* Sr2HgP2 in I4/mmm: DFT (r2SCAN) cell volume 312.0 Å³, number of formula units Z 2